With r2SCAN, we obtain for Fe6Ge6Zr (P6/mmm) (-1.2% biaxial strain in the (11-20) plane) a (11-20) out-of-plane strain of 0.598 %.